r²SCAN run on Fe2NiGa (F-43m), (100) surface, ending in FeGa over FeNi finished: work function = 4.04 eV
PBEsol run on Ti4As3 (100) surface (I-43d, No. 220) finished: work function = 4.17 eV
r²SCAN run on Cu3MnS4 (I-42m), (101) surface, ending in Cu over S, Cu, S and Mn finished: work function = 5.72 eV
r2SCAN+rVV10 run on CaLa2Se3 (10-10) surface (P-3m1, No. 164), Se (out of LaSe) termination above La (out of LaSe) and CaSe finished: work function = 3.64 eV
HSE06 run on scandium digermanide (001) surface (Cmcm, No. 63), 9.4 Å film finished: work function = 4.10 eV
r²SCAN run on 6H-perovskite Ba3MgIr2O9 (0001) surface, Mg termination above BaO3 finished: work function = 2.55 eV
r²SCAN run on ScPd (221) surface (Pm-3m, No. 221) finished: work function = 3.44 eV
r²SCAN run on LiBa3Ru2O9 (Cmcm), (110) surface, ending in Li1.5Ba (out of Li2Ba2) over O finished: work function = 3.60 eV
r²SCAN run on Sc5In2Te2 (001) surface (Cmce, No. 64), 2 Sc termination above In finished: work function = 3.13 eV
BEEF-vdW run on ScZr2Rh4Zn (11-20) surface (R-3m, No. 166), 11.2 Å film finished: work function = 4.29 eV
r²SCAN run on Zr4CO (001) surface (P2/m, No. 10), Zr termination above Zr and C finished: work function = 3.49 eV
r²SCAN run on TaMnRuRh (F-43m), (111) surface, ending in half a plane of Rh over Mn finished: work function = 4.19 eV
r²SCAN run on half-Heusler LiInGe (110) surface finished: work function = 3.76 eV
r²SCAN run on PuFeAl4 (102) surface (Pmma, No. 51) finished: work function = 3.79 eV
PBEsol run on CoNiCu4 (R-3m), (11-20) surface, 5.7 Å film finished: work function = 4.82 eV
r²SCAN run on Mg3Cr2Al18 (100) surface (Fd-3m, No. 227), MgAl4 termination above 2 Al finished: work function = 4.00 eV
r2SCAN+SOC run on Ca2Pd2Bi (100) surface (C2/c, No. 15), 4.9 Å film finished: work function = 2.88 eV
r²SCAN run on fluorite-type nickel disilicide (100) surface, a half layer of Ni termination above 2 Si finished: work function = 4.79 eV; vs observed: NiSi2 (Fm-3m): work function = 5.03 eV
r2SCAN+rVV10 run on La3TiSb5 (0001) surface (P6_3/mcm, No. 193), TiSb2 termination above La3Sb3 finished: work function = 4.00 eV
r²SCAN run on W2B (I4/mcm), (211) surface finished: work function = 4.80 eV
r²SCAN run on Mg2BiN (10-14) surface (R-3m, No. 166) finished: work function = 3.85 eV
r²SCAN run on SrAl3 (11-24) surface (P6_3/mmc, No. 194) finished: work function = 3.28 eV
r²SCAN run on L10 iron platinum (100) surface, a half layer of Fe termination above Pt finished: work function = 4.51 eV
r²SCAN run on In8Sn3 (100) surface (C2/m, No. 12), 10.2 Å film finished: work function = 3.92 eV